First-principles data

monoclinic Nd2 O10 Tb4 (Cm)
functional: r2SCAN
conventional cell volume (Z = 2): 455.0 Å³

Nb5W3 (R32)
functional: PBEsol
conventional cell volume (hexagonal axes): 411.8 Å³
number of atoms in the cell: 24